r²SCAN+rVV10 predicts that C$_{12}$H$_{10}$Br$_{4}$Hg$_{2}$N$_{4}$ [No. 2] has an elastic constant C$_{45}$ of 0.4 GPa, an elastic constant C$_{46}$ of -1.6 GPa and an elastic constant C$_{56}$ of 2.0 GPa.